* CaClI [C2/m], [001] axis strained by +3%, remaining dimensions unchanged: SevenNet-l3i5+D3(BJ) (machine-learned potential) lowest optical phonon at the zone centre (negative if imaginary) 37.62 cm⁻¹
* Ag7Zn2Ga2(010) surface [Imm2], 11.7 Å thin film: BLYP density of states within about 0.2 eV of the Fermi level 0.283 states/eV per atom
* InRhF6 [R-3], for T = 600 K: DFT (r2SCAN) lattice thermal conductivity 3.9 W/(m K), isotopically pure lattice thermal conductivity 3.9 W/(m K), lattice thermal conductivity in 100 nm grains 3.3 W/(m K), lattice thermal diffusivity 1.3 mm²/s, isochoric heat capacity 3.00 MJ/(m³ K), heat capacity weighted anharmonic linewidth percent of frequency 6.2
* C6H8IN3O2 [P-1]: r2SCAN+rVV10 hole mass (at 6° from the normal to the ac plane) 2.3 m_e, hole mass (at 28° from the normal to the bc plane) 8.7 m_e, hole mass (at 8° from [101]) 13 m_e
* CsCr(SO4)2 [P-3]: r2SCAN+U shifted to the HSE06 gap refractive index at long wavelengths 1.65, electronic permittivity 2.71, refractive index at 589 nm 1.66, birefringence at long wavelengths 0.001, birefringence at 589 nm 0.001, Abbe number 49
* CaMgCuGe2 [I-4m2]: DFT (r2SCAN) states at the Fermi level 0.20 per eV per atom
* Sc2Pd2Ag [P4/mbm]: DFT (r2SCAN) states at the Fermi level per eV per atom of its element (Sc 3d) 1.09, states at the Fermi level per eV per atom of its element (Pd 4d) 0.13, states at the Fermi level per eV per atom of its element (Ag 4d) 0.039
* Ca2Ir2B [Immm], neutral V_Ir, iridium chemical potential at its upper limit: DFT (r2SCAN) unrelaxed formation energy 2.25 eV, change of net moment 0.0 μB
* Sr2Pd2ZnGa [Ibam]: DFT (r2SCAN) plasma frequency 3.78 eV, rms Fermi velocity 4.81 ×10⁵ m/s, resistivity times mean free path 18.5 ×10⁻¹⁶ Ω m², lowest plasma frequency 1.79 eV, highest plasma frequency 4.70 eV, resistivity times mean free path along best axis 12.3 ×10⁻¹⁶ Ω m²
* SrSO4 [P21/c], for T = 600 K: DFT (r2SCAN) lattice thermal conductivity within one 100 nm grain (c) 1.1 W/(m K)
* Nb6PdPt [Pm-3]: DFT (r2SCAN) absorption of a small sphere in water (400 to 700 nm) 9.6 μm²/μm³, absorption of a small sphere in water (700 to 1350 nm) 2.8 μm²/μm³
* Hf2Ta4C5 [C2/m], Si_C (next to 6 Hf), 1-in-15 replacement: DFT (r2SCAN) substitution energy 1.73 eV
* La2PdPt3Si4 [P-4m2]: DFT (r2SCAN) interband ε2 (3 eV) 11, interband ε2 (5 eV) 8.3
* Sr3NiGe2O8 [P-3m1]: r2SCAN+U Curie Weiss temperature -22 K
* Tl3Bi2Cl6F3 [P321]: r2SCAN+rVV10 energy above hull 80 meV/atom, cohesive energy 3.21 eV/atom, density 5.91 g/cm³, formation energy with spin-orbit coupling -1.478 eV/atom
* CsNaTiBr6 [P312]: r2SCAN+rVV10 formation energy -1.57 eV/atom